Calculations on substitutional Cd on the Zr site (Cd_Zr) in O66.67Zr33.33 glass with HSE06 (remark: this method failed its lab check; a learned potential made the glass) yield a standard deviation over sites of the transition level above valence band (-1/-2) of 0.27 eV.